[r2SCAN] FrAgGeF6 in P312: average Fr Bader charge = 0.97 e, average Ag Bader charge = 0.80 e, average Ge Bader charge = 2.79 e, average F Bader charge = -0.76 e
[r2SCAN] Ba2Sr2In2N in I41/amd: atomic volume = 32 A^3/atom